We ran DFT (PBEsol) on AlInN₂ [R3̄m, rhombohedral] and found that its cell volume V (hexagonal axes, 12 atoms) is 125.1 Å³.
We ran r2SCAN meta-GGA on CuF₂FeP₂Sr₂ [Pccm, orthorhombic] and found that its cell volume V (Z = 2) is 275.2 Å³.
When BaMnS₄Sn [Fdd2, orthorhombic] is calculated with r²SCAN+rVV10, the cell volume V (Z = 32) is 6057 Å³.
When Ba₂In₂O₅ [Ima2, orthorhombic] is calculated with DFT (PBEsol), the cell volume V is 604.8 Å³, the number of formula units Z is 4 and the volume per atom is 16.80 Å³.
When CuIr [P4/mmm, tetragonal] is calculated with r²SCAN+rVV10, the cell volume V (Z = 1) is 26.01 Å³.
We ran r2SCAN meta-GGA on CuO₄Y₂ [I4/mmm, tetragonal] and found that its cell volume V (Z = 2) is 171.9 Å³.
We ran r2SCAN meta-GGA on AsDyTe [P4/nmm, tetragonal] and found that its cell volume V (Z = 2) is 149.9 Å³.
When D88 Si₃Zr₅ is calculated with r2SCAN meta-GGA, the cell volume V is 308.5 Å³, the number of atoms in the cell is 16 and the volume per atom is 19.28 Å³.
We ran GFN1-xTB (tight binding) on GeSi₁₄Sn [P4̄2m, tetragonal] and found that its cell volume V (16 atoms) is 361.7 Å³ and its volume per atom is 22.61 Å³.
When GaAlN2 [R3m] is calculated with MACE-MPA-0 (machine-learned potential), the cell volume V (hexagonal axes) is 133.9 Å³ and the number of formula units Z is 3.
When Al₄La₃Sn₂ [C2/m, monoclinic] is calculated with r2SCAN meta-GGA, the cell volume V (Z = 2) is 476.3 Å³ and the volume per atom is 26.46 Å³.
We ran PET-OMAD-S (machine-learned potential) on CuMgZn [I4mm, tetragonal] and found that its cell volume V is 87.84 Å³, its number of atoms in the cell is 6 and its volume per atom is 14.64 Å³.
We ran r2SCAN meta-GGA on AsAuHLa [P3m1, trigonal] and found that its cell volume V is 75.21 Å³, its number of atoms in the cell is 4 and its volume per atom is 18.80 Å³.
When Li₃PaS₆Sn₂ [C2/m, monoclinic] is calculated with r2SCAN meta-GGA, the cell volume V (24 atoms) is 521.3 Å³.
We ran DFT (PBEsol) on Ni₅Sn [Cmmm, orthorhombic] and found that its cell volume V (Z = 2) is 140.7 Å³.
We ran r2SCAN meta-GGA on wurtzite-derived N₂SiZn and found that its cell volume V is 164.5 Å³, its number of formula units Z is 4 and its volume per atom is 10.28 Å³.